First-principles data

DFT (PBEsol) gives Cu2 La1 Nb1 Ta1 in #119 a volume of the unit cell of 189.6 Å³ and a number of formula units Z of 2.
PET-OMAD-S+D3(BJ) (machine-learned potential) gives As2 Cl1 I1 Te2 in #156 a cell volume of 160.2 Å³ and a number of formula units Z of 1.